DFT results

According to DFT-r2SCAN, cubic Co2VAl (Fm-3m) has an imaginary part of the dielectric constant due to interband transitions at 0.5 eV of 23, an imaginary part of the dielectric constant due to interband transitions at 0.75 eV of 22, an imaginary part of the dielectric constant due to interband transitions at 1 eV of 15, an imaginary part of the dielectric constant due to interband transitions at 1.25 eV of 12, an imaginary part of the dielectric constant due to interband transitions at 1.5 eV of 11 and an imaginary part of the dielectric constant due to interband transitions at 2 eV of 37.
At the r2SCAN+rVV10 level, cubic La3GdO (Pm-3m) shows an imaginary part of the dielectric constant due to interband transitions at 3 eV of 7.2 and an imaginary part of the dielectric constant due to interband transitions at 5 eV of 3.0.
At the DFT-r2SCAN level, cubic Cu3Sn4O12 (Im-3) shows an imaginary part of the dielectric constant due to interband transitions at 0.5 eV of 0.00, an imaginary part of the dielectric constant due to interband transitions at 0.75 eV of 0.00, an imaginary part of the dielectric constant due to interband transitions at 1 eV of 0.00, an imaginary part of the dielectric constant due to interband transitions at 1.25 eV of 0.20, an imaginary part of the dielectric constant due to interband transitions at 1.5 eV of 2.3 and an imaginary part of the dielectric constant due to interband transitions at 2 eV of 5.1.
At the DFT-r2SCAN level, hexagonal La3TiAs5 (P63/mcm) shows an imaginary part of the dielectric constant due to interband transitions at 0.5 eV of 30, an imaginary part of the dielectric constant due to interband transitions at 0.75 eV of 22, an imaginary part of the dielectric constant due to interband transitions at 1 eV of 12, an imaginary part of the dielectric constant due to interband transitions at 1.25 eV of 8.7, an imaginary part of the dielectric constant due to interband transitions at 1.5 eV of 11 and an imaginary part of the dielectric constant due to interband transitions at 2 eV of 16.
According to DFT-r2SCAN, orthorhombic PdAg5 (Immm) has an imaginary part of the dielectric constant due to interband transitions at 0.5 eV of 27, an imaginary part of the dielectric constant due to interband transitions at 0.75 eV of 18, an imaginary part of the dielectric constant due to interband transitions at 1 eV of 6.9, an imaginary part of the dielectric constant due to interband transitions at 1.25 eV of 4.4, an imaginary part of the dielectric constant due to interband transitions at 1.5 eV of 4.7 and an imaginary part of the dielectric constant due to interband transitions at 2 eV of 7.7.
According to DFT-r2SCAN, SrCa2PdN (P4/mmm) has an imaginary part of the dielectric constant due to interband transitions at 3 eV of 9.0 and an imaginary part of the dielectric constant due to interband transitions at 5 eV of 2.3.
According to DFT-r2SCAN, monoclinic Y3PdGa3 (C2/m) has an imaginary part of the dielectric constant due to interband transitions at 3 eV of 8.2 and an imaginary part of the dielectric constant due to interband transitions at 5 eV of 8.8.
At the r2SCAN+rVV10 level, NaCl-type HoSb shows an imaginary part of the dielectric constant due to interband transitions at 0.5 eV of 3.7, an imaginary part of the dielectric constant due to interband transitions at 0.75 eV of 1.1, an imaginary part of the dielectric constant due to interband transitions at 1 eV of 9.8, an imaginary part of the dielectric constant due to interband transitions at 1.25 eV of 16, an imaginary part of the dielectric constant due to interband transitions at 1.5 eV of 13 and an imaginary part of the dielectric constant due to interband transitions at 2 eV of 12.
At the DFT-r2SCAN level, cubic CuCr5S8 (F-43m) shows an imaginary part of the dielectric constant due to interband transitions at 3 eV of 9.0 and an imaginary part of the dielectric constant due to interband transitions at 5 eV of 6.8.
According to DFT-r2SCAN, tetragonal Y5Ga2Ge (I4/mcm) has an imaginary part of the dielectric constant due to interband transitions at 3 eV of 8.2 and an imaginary part of the dielectric constant due to interband transitions at 5 eV of 8.1.
According to DFT-r2SCAN, orthorhombic SrPd (Cmcm) has an imaginary part of the dielectric constant due to interband transitions at 3 eV of 8.3 and an imaginary part of the dielectric constant due to interband transitions at 5 eV of 4.1.
According to DFT-r2SCAN, Y7In3C2 (Cmmm) has an imaginary part of the dielectric constant due to interband transitions at 3 eV of 13 and an imaginary part of the dielectric constant due to interband transitions at 5 eV of 7.4.
According to DFT-r2SCAN, La2AuO4 (I4/mmm) has an imaginary part of the dielectric constant due to interband transitions at 0.5 eV of 0.00, an imaginary part of the dielectric constant due to interband transitions at 0.75 eV of 0.00, an imaginary part of the dielectric constant due to interband transitions at 1 eV of 0.00, an imaginary part of the dielectric constant due to interband transitions at 1.25 eV of 0.00, an imaginary part of the dielectric constant due to interband transitions at 1.5 eV of 0.01 and an imaginary part of the dielectric constant due to interband transitions at 2 eV of 0.04.
At the DFT-r2SCAN level, Ti2MnRh (P4/mmm) shows an imaginary part of the dielectric constant due to interband transitions at 0.5 eV of 80, an imaginary part of the dielectric constant due to interband transitions at 0.75 eV of 50, an imaginary part of the dielectric constant due to interband transitions at 1 eV of 35, an imaginary part of the dielectric constant due to interband transitions at 1.25 eV of 34, an imaginary part of the dielectric constant due to interband transitions at 1.5 eV of 32 and an imaginary part of the dielectric constant due to interband transitions at 2 eV of 28.
At the DFT-r2SCAN level, beta-BaZn2As2 shows an imaginary part of the dielectric constant due to interband transitions at 3 eV of 14 and an imaginary part of the dielectric constant due to interband transitions at 5 eV of 12.
At the DFT-r2SCAN level, TaFePt2 (P4/mmm) shows an imaginary part of the dielectric constant due to interband transitions at 0.5 eV of 34, an imaginary part of the dielectric constant due to interband transitions at 0.75 eV of 42, an imaginary part of the dielectric constant due to interband transitions at 1 eV of 39, an imaginary part of the dielectric constant due to interband transitions at 1.25 eV of 40, an imaginary part of the dielectric constant due to interband transitions at 1.5 eV of 47 and an imaginary part of the dielectric constant due to interband transitions at 2 eV of 27.
According to DFT-r2SCAN, YRuGe2 (P21/m) has an imaginary part of the dielectric constant due to interband transitions at 0.5 eV of 33, an imaginary part of the dielectric constant due to interband transitions at 0.75 eV of 28, an imaginary part of the dielectric constant due to interband transitions at 1 eV of 22, an imaginary part of the dielectric constant due to interband transitions at 1.25 eV of 22, an imaginary part of the dielectric constant due to interband transitions at 1.5 eV of 21 and an imaginary part of the dielectric constant due to interband transitions at 2 eV of 16.
According to DFT-r2SCAN, ZrTaZn4 (F-43m) has an imaginary part of the dielectric constant due to interband transitions at 3 eV of 13 and an imaginary part of the dielectric constant due to interband transitions at 5 eV of 9.4.
At the DFT-r2SCAN level, tetragonal Ba2ZnGa4Si3 (P-4m2) shows an imaginary part of the dielectric constant due to interband transitions at 0.5 eV of 43, an imaginary part of the dielectric constant due to interband transitions at 0.75 eV of 26, an imaginary part of the dielectric constant due to interband transitions at 1 eV of 30, an imaginary part of the dielectric constant due to interband transitions at 1.25 eV of 25, an imaginary part of the dielectric constant due to interband transitions at 1.5 eV of 28 and an imaginary part of the dielectric constant due to interband transitions at 2 eV of 26.
At the DFT-r2SCAN level, tetragonal Pd2PtAl3 (P4/mmm) shows an imaginary part of the dielectric constant due to interband transitions at 0.5 eV of 36, an imaginary part of the dielectric constant due to interband transitions at 0.75 eV of 8.6, an imaginary part of the dielectric constant due to interband transitions at 1 eV of 3.7, an imaginary part of the dielectric constant due to interband transitions at 1.25 eV of 2.0, an imaginary part of the dielectric constant due to interband transitions at 1.5 eV of 1.4 and an imaginary part of the dielectric constant due to interband transitions at 2 eV of 1.6.
At the DFT-r2SCAN level, Ba2Pd6GaSn (C2/m) shows an imaginary part of the dielectric constant due to interband transitions at 3 eV of 9.4 and an imaginary part of the dielectric constant due to interband transitions at 5 eV of 4.1.
At the DFT-r2SCAN level, MnPtGe (P-6m2) shows an imaginary part of the dielectric constant due to interband transitions at 3 eV of 15 and an imaginary part of the dielectric constant due to interband transitions at 5 eV of 9.1.
According to DFT-r2SCAN, tetragonal CoCu2Al3 (P4/mmm) has an imaginary part of the dielectric constant due to interband transitions at 3 eV of 15 and an imaginary part of the dielectric constant due to interband transitions at 5 eV of 8.9.
According to DFT-r2SCAN, orthorhombic Y3Ir2Pd (Cmmm) has an imaginary part of the dielectric constant due to interband transitions at 0.5 eV of 73, an imaginary part of the dielectric constant due to interband transitions at 0.75 eV of 52, an imaginary part of the dielectric constant due to interband transitions at 1 eV of 31, an imaginary part of the dielectric constant due to interband transitions at 1.25 eV of 24, an imaginary part of the dielectric constant due to interband transitions at 1.5 eV of 19 and an imaginary part of the dielectric constant due to interband transitions at 2 eV of 10.